First-principles data

Compound, Symmetry, Method, Result
monoclinic ordered AlP0.25As0.75, Cm, PBE, unit-cell volume (16 atoms) 365.3 Å³; volume per atom 22.83 Å³
monoclinic Pb2CdTeO6, C2/c, r2SCAN+rVV10, unit-cell volume 556.8 Å³; number of atoms in the cell 40
monoclinic TlNbOI4, C2, r2SCAN+rVV10, unit-cell volume (14 atoms) 451.9 Å³
rhombohedral Y2Al3N5, R-3m, AM05, unit-cell volume (hexagonal axes) 320.0 Å³; number of atoms in the cell 30; volume per atom 10.67 Å³
β1-K2ThF6, -, r²SCAN, unit-cell volume (Z = 1) 142.3 Å³
Fe2NiAu, P4/mmm, r²SCAN, unit-cell volume (4 atoms) 52.16 Å³; volume per atom 13.04 Å³
hexagonal SrGa2P2, P63/mmc, r²SCAN, unit-cell volume 223.6 Å³; number of formula units Z 2
monoclinic CsBr2, C2/m, r²SCAN, unit-cell volume 543.3 Å³; number of formula units Z 4
CoF3, C2, r²SCAN, unit-cell volume (40 atoms) 538.8 Å³
CdSe, P6222, HSE06, unit-cell volume 154.1 Å³; number of atoms in the cell 6
NaPdZn, Imma, r²SCAN, unit-cell volume 208.4 Å³; number of formula units Z 4
rock-salt YN, Fm-3m, LDA, unit-cell volume (Z = 4) 111.2 Å³
trigonal NiAl2, P-3m1, EAM (force field), unit-cell volume (Z = 1) 40.27 Å³
orthorhombic MgSiN2, -, r2SCAN+rVV10, unit-cell volume (Z = 4) 169.0 Å³; volume per atom 10.56 Å³
hexagonal SnMoS2Te2, P-6m2, LDA, unit-cell volume (6 atoms) 132.1 Å³
trigonal TaNb2W3C3, P3m1, PET-OMat-S (machine-learned potential), unit-cell volume 120.6 Å³; number of formula units Z 1